Q: What does DFT-PBEsol give for MgTi2CN2 (space group P-3m1)?
A: The conventional cell volume (Z = 1) is 58.56 Å³.

Q: What does DFT-r2SCAN give for Ca2N (space group Pbcn)?
A: The conventional cell volume (12 atoms) is 251.4 Å³.

Q: What does DFT-PBE give for Lu3Pt5Al (space group P-62m)?
A: The conventional cell volume (Z = 1) is 168.4 Å³.

Task: estimate the DFT-r2SCAN result for LaAu2CdGa2 (space group P-3m1).
Answer: conventional cell volume (Z = 1) 126.9 Å³

Q: What does AM05 give for NbCo3Ge2 (space group P63/mmc)?
A: The conventional cell volume (12 atoms) is 148.6 Å³.

Task: estimate the HISS+SOC result for MgZn3S2Te2 (space group Pm).
Answer: conventional cell volume 197.1 Å³ and number of formula units Z 1

Task: estimate the DFT-r2SCAN result for PdAu6Al2 (space group C2/m).
Answer: conventional cell volume 297.7 Å³, number of formula units Z 2 and volume per atom 16.54 Å³

Q: What does r²SCAN+rVV10 give for PdSiBr8 (space group P-1)?
A: The conventional cell volume (20 atoms) is 598.0 Å³.